DFT results

According to rev-vdW-DF2, tetragonal BaPdInSn<sub>2</sub> [I4mm] has a density of states within about 0.2 eV of the Fermi energy of 0.384 states/eV per atom.

According to Boltzmann equation in r²SCAN+rVV10, MgCd2As2 [I41/acd] (temperature: 300) has a κ<sub>l</sub>,avg (300 K, phonon BTE, r2SCAN) of 0.81 W/mK, a minimum principal component of κ<sub>ph</sub>(300 K) from the BTE at the r²SCAN level of 0.70 W/mK, a ratio of κ<sub>L</sub> in the most conductive direction to that in the least conductive at 300 K (Boltzmann transport, r²SCAN) of 1.24, an average frequency-normalised phonon broadening at 300 K from r2SCAN including dispersion interactions of 3.6 % and a coherence fraction κ<sub>C</sub>/(κ<sub>P</sub> + κ<sub>C</sub>) at 300 K in vdW-corrected r2SCAN of 32 %.

At the r²SCAN level, monoclinic Pd<sub>2</sub>Au<sub>8</sub>Sn [C2/m] shows a mean Bader charge on palladium atoms of 0.07 e, a mean Bader charge on gold atoms of -0.13 e and a mean Bader charge on tin atoms of 0.92 e.

At the r²SCAN level, a (001)-oriented orthorhombic MoNiB<sub>2</sub> surface [Pnma] (NSP calculation) shows a surface formation energy of 2.23 J m-2.